First-principles data

trigonal NiZr2Te4 [#164] was studied in r²SCAN+rVV10, where its sliding energy barrier equals 3.21 meV/Å^2 and its interlayer sliding barrier (at the harder gap if there are two) equals 3.21 meV/Å^2. ZrTiSe4 [P2/m] was studied in optB86b-vdW, where its sliding energy barrier equals 3.71 meV/Å^2 and its interlayer sliding barrier (at the harder gap if there are two) equals 3.71 meV/Å^2. triclinic AuVP2Se6 [#1] was studied in r²SCAN+rVV10, where its sliding energy barrier equals 1.92 meV/Å^2. trigonal HfTe2 [#165] was studied in r²SCAN+D4, where its sliding energy barrier equals 0.20 meV/Å^2 and its interlayer sliding barrier (at the harder gap if there are two) equals 0.20 meV/Å^2. Within r²SCAN+rVV10, monoclinic Ga2Se5 [#12] is found to have a sliding energy barrier of 3.37 meV/Å^2 and an interlayer sliding barrier (at the harder gap if there are two) of 3.37 meV/Å^2. rhombohedral HgSn2As2 [#166] was studied in r²SCAN+rVV10, where its sliding energy barrier equals 5.97 meV/Å^2 and its interlayer sliding barrier (at the harder gap if there are two) equals 5.97 meV/Å^2.